Simulation summary

tetragonal calcium manganese titanium oxide Ca₂MnTiO₆ in I4/m / r²SCAN+U / electron band mass: 0.52 m0
rhombohedral NaBrF₂ in R3̄m, at 10 GPa / GGA-PBEsol / electron band mass: 0.73 m0
orthorhombic magnesium copper silver iodide MgCuAgI₄ in Aem2 / r²SCAN / electron band mass: 0.26 m0
tetragonal Zn₄S₂SeTe in I4̄ / revTPSS / electron band mass: 0.13 m0